- CuPt2Sr2 (Immm, #71): r2SCAN meta-GGA highest phonon energy ħω_max 25 meV
- ScLiCs2At6 (Fm-3m, #225): r2SCAN+SOC valence-band spin splitting 0.00 meV, linear-in-k valence-band spin-splitting parameter 0.00 eV Å, CB spin splitting 0.00 meV, coefficient α of the linear-in-k spin splitting in the conduction band 0.00 eV Å
- Sr3Rh4As4 (I-43m): r2SCAN meta-GGA unscreened Drude plasma energy 2.48 eV, lowest plasmon excitation energy 11.67 eV, quasi-static Q_LSPR (−ε1/ε2) at 633 nm 0.09, solar absorptivity of the opaque material 50 %, luminous transmittance T_lum for a 10 nm thin film 36 %, average interband dielectric loss factor ε″ over the 800–2500 nm band 24
- CuTi6P2 (P-62m, #189): r2SCAN meta-GGA free-carrier plasma frequency 3.00 eV, √⟨v_F²⟩ 2.71 ×10⁵ m/s, figure of merit ρ0λ 15.2 ×10⁻¹⁶ Ω m², lowest Drude plasma frequency 1.92 eV, largest intraband plasma frequency 4.42 eV, ρλ product along the best axis 7.03 ×10⁻¹⁶ Ω m²
- In2Mg2S3Te2 (P-3m1, #164): rev-vdW-DF2 (remark: without LO-TO splitting) highest Γ-point phonon frequency 370 1/cm
- LiAlN4H8 (P21/c, #14), thulium replacing lithium (Tm_Li), in equilibrium with the competing phases the host would decompose into: r2SCAN+rVV10 with HSE06 band edges (remark: further charges may be stable) defect formation energy at mid-gap 1.56 eV
- Cu3VO4 (I-42m): r2SCAN meta-GGA ρ_calc 5.53 g/cm³, decomposition energy ΔEd (compound minus competing phases) 53 meV atom⁻¹, cohesive energy per atom 4.81 eV atom⁻¹
- alpha-MoO3, hole trapped by its own lattice distortion: r2SCAN+rVV10 stabilisation energy of the self-trapped state 0.14 eV, energy level above the valence band maximum 1.14 eV, distortion energy E_dist 1.00 eV
- MoWSi4 (P4/nmm), +2% biaxial strain in the (001) plane: DFT (PBEsol) volume 13.8 Å³ per atom
- SnAgPr (P63mc, #186): r2SCAN meta-GGA shear elastic modulus 41.3 GPa, Young's modulus 104 GPa, Poisson's ratio ν 0.26, ρ_calc 7.87 g/cm³, bulk modulus B 69.8 GPa, universal elastic anisotropy index 0.22
- Mn3Li2SbO8 (C2/m, #12): r2SCAN+U volume 11.0 Å³ per atom
- CrAsTe (Pca21, #29): r2SCAN meta-GGA ⟨q_Bader⟩(Cr) 1.02 e, ⟨q_Bader⟩(As) -0.59 e, ⟨q_Bader⟩(Te) -0.43 e
- C15 Laves phase Mg2Ce: r2SCAN meta-GGA ⟨q_Bader⟩(Ce) 0.75 e, ⟨q_Bader⟩(Mg) -0.38 e
- Cu2PtCa (R3m, #160), at the lattice parameters of CaNiCu2: r2SCAN meta-GGA (remark: without LO-TO splitting) highest Γ-point phonon frequency 285 1/cm
- C3H6BiN9O (P21/c, #14): r2SCAN+rVV10 O NQCC (absolute value) 10.2 MHz, highest pure quadrupole resonance frequency of oxygen 3.05 MHz
- NaCl-type LiI(100) grown on half-Heusler TmNiSb(110): r2SCAN+rVV10 separation work 0.946 J m-2, shortest interfacial contact distance 2.60 Å, interface dipole potential -0.989 eV
- La3BiO2 (C2/m), (20-1) surface: r2SCAN+rVV10 surface energy γ 0.72 J m-2
- C9H8N4O2S (P-1, #2): r2SCAN+rVV10 computed band gap Eg 1.69 eV
- Ti12Bi15CaO48 (P1, #1): r2SCAN meta-GGA magnetic moment per atom 0.01 μB/atom
- NbS2F2 (P-1, #2), T = 600 K: r2SCAN+rVV10 third-order force as a percentage of the second-order force for classical thermal displacements 22, four-phonon scattering as a percentage of all scattering of heat-carrying phonons 10, coherence contribution to lattice thermal conductivity in percent 4
- ordered Hf0.75Zr0.25N (Pm-3m, #221): r2SCAN meta-GGA first-neighbor distance r(Hf–N) 2.27 Å, first-neighbor distance r(Zr–N) 2.27 Å
- Ga3Mn2V4C3 (C2/c, #15): r2SCAN meta-GGA local magnetic moment on Mn 2.72 Bohr magnetons
- CuRb2BrF6 (I4/mmm, #139): r2SCAN meta-GGA E_f -2.03 eV atom⁻¹
- ZrPdCoO6 (Pca21, #29): r2SCAN+U ρ_calc 6.45 g/cm³, decomposition energy ΔEd (compound minus competing phases) 93 meV atom⁻¹